IrCo2AlGa2 (space group I4mm) by PBEsol → unit cell volume 292.0 Å³, number of atoms in the cell 24, volume per atom 12.17 Å³
Br1 Cl5 Pu2 (space group Pm, no. 6) by r2SCAN+U → unit cell volume 210.6 Å³, number of atoms in the cell 8
Al1 F5 Ni1 (space group Immm, no. 71) by PBEsol → unit cell volume 157.8 Å³, number of atoms in the cell 14, volume per atom 11.27 Å³
Fe1 Mn1 Zr2 (space group P4/mmm, no. 123) by r2SCAN → unit cell volume (4 atoms) 71.16 Å³
S2 Se8 Sn3 Ti2 (space group P3m1, no. 156) by r2SCAN+D3(BJ) → unit cell volume 360.5 Å³, number of formula units Z 1, volume per atom 24.03 Å³
Ge4Te3Se (space group R3m) by HSEsol → unit cell volume (hexagonal axes) 614.6 Å³, number of atoms in the cell 24
Ga2 S1 Te2 (space group Cc, no. 9) by GAM → unit cell volume (20 atoms) 638.4 Å³
Se1 Te1 Zn2 (space group Pm, no. 6) by PET-OMat-S+D3(BJ) (machine-learned potential) → unit cell volume 303.9 Å³, number of atoms in the cell 12, volume per atom 25.33 Å³
Ga1 In3 P4 (space group Cmmm, no. 65) by MACE-MPA-0 (machine-learned potential) → unit cell volume 321.0 Å³, number of formula units Z 2, volume per atom 20.06 Å³
Ga2 S1 Te1 (space group R-3m, no. 166) by PET-OMat-S (machine-learned potential) → unit cell volume (hexagonal axes) 267.1 Å³, number of atoms in the cell 12
Al1 Ga1 In2 S2 Se1 Te1 (space group Pm, no. 6) by LDA → unit cell volume (8 atoms) 185.3 Å³, volume per atom 23.17 Å³
Bi6O8S (space group R-3) by SevenNet-l3i5 (machine-learned potential) → unit cell volume (hexagonal axes) 849.3 Å³, number of formula units Z 3
S3 Se2 Te1 Ti3 (space group R3, no. 146) by rVV10 → unit cell volume (hexagonal axes) 598.4 Å³, number of formula units Z 3, volume per atom 22.16 Å³
Sn2Ge2Se3Te (space group P4/mmm) by LDA → unit cell volume 197.5 Å³, number of formula units Z 1, volume per atom 24.69 Å³
Li2SnGeS4 (space group Cm) by r2SCAN+rVV10 → unit cell volume 337.9 Å³, number of atoms in the cell 16
Y2NBr3 (space group C2/m) by PET-OMAD-S (machine-learned potential) → unit cell volume 625.9 Å³, number of atoms in the cell 24